Calculated properties

Task: estimate the HSE06 result for AlSbO3 in P212121.
Answer: calculated minimum vertical gap between the valence and conduction bands 5.25 eV, calculated band-gap energy (incl. SOC) 5.16 eV and calculated spin-orbit-corrected direct band-gap energy 5.24 eV

Q: What does r²SCAN give for Ti2TaMoC3 in P-1?
A: The maximum first-shell bond length around carbon is 2.236 angstrom.

Task: estimate the GGA-PBEsol result for the (10-10) surface of Ti3IrCo2 in P-3m1 (film thickness 7.3 Å).
Answer: net magnetic moment μ 0.0 μ_B/atom

Task: estimate the r²SCAN + spin-orbit coupling result for Y2S3 in Pnma (remark: The undoped crystal's own electrons and holes change the coefficient by 10 μV/K or more up to 10¹⁸ per cm³ at 900 K, and the second set's often at heavier doping and lower temperature too. Those values hang on the gap, and on giving electrons and holes the same relaxation time. r2SCAN usually makes a gap too narrow. HSE06 gives these bands a gap of 1.44 eV).
Answer: intrinsic Seebeck coefficient along the a axis at 600 K -213 uV/K, intrinsic Seebeck coefficient along the a axis at 900 K -218 uV/K, Seebeck coefficient along b at zero doping and T = 600 K -618 uV/K, Seebeck coefficient along b at zero doping and T = 900 K -429 uV/K, intrinsic Seebeck coefficient along the c axis at 600 K -136 uV/K and intrinsic Seebeck coefficient along the c axis at 900 K -215 uV/K

Q: What does r²SCAN give for La3Co2Si4 in C2/m?
A: The C44 is 49.4 GPa, the C55 is 45.5 GPa, the C66 is 71.6 GPa, the C15 is 9.6 GPa, the C25 is 7.4 GPa and the C35 is 10.0 GPa.

Task: estimate the r²SCAN result for NaPdInF6 in P-31c.
Answer: electron effective mass m_n* (density of states) 22 m0, effective density of states in the conduction band at 300 K 2.6e+21 cm^-3, CB1–CB2 separation within the CBM spin channel 0.00 eV, separation between E_c↑ and E_c↓ 1.14 eV, hole effective mass 43 m0 and hole density-of-states effective mass 28 m0

Q: What does r²SCAN give for HfIr2Si2 in I4/mmm?
A: The hyperbolic spectral bandwidth Δ(ħω) is 0.00 eV and the interband ε_2 averaged over 800–2500 nm is 22.

Task: estimate the r²SCAN result for TlBa2YF8 in I-4m2.
Answer: electron effective mass m_n* (density of states) 5.4 m0, effective density of states in the conduction band at 300 K 3.1e+20 cm^-3, energy separation to the next conduction band 1.01 eV, hole effective mass 3.9 m0, hole density-of-states effective mass 6.5 m0 and effective DOS N_v (T = 300 K) 4.2e+20 cm^-3

Task: estimate the r²SCAN+rVV10 shifted to the HSE06 gap result for C4H8N2O5 in Pnma.
Answer: n (E ∥ a, λ = 589 nm) 1.74, refractive index at 589 nm for light polarized along b 1.45 and n_c(589 nm) 1.73

Task: estimate the r²SCAN result for Sr2AgSn8 in P4/mmm.
Answer: compression modulus 46 GPa

Task: estimate the GGA-PBEsol result for orthorhombic NaBF4 (external pressure of 4.5 GPa) (remark: without LO-TO splitting).
Answer: top zone-centre optical mode 1112 cm^-1

Task: estimate the r²SCAN result for the (111) surface of ceria (CeO2) in Fm-3m (O-terminated, with Ce beneath).
Answer: change in distance of the outermost O atoms from the slab midplane on relaxation -0.05 angstrom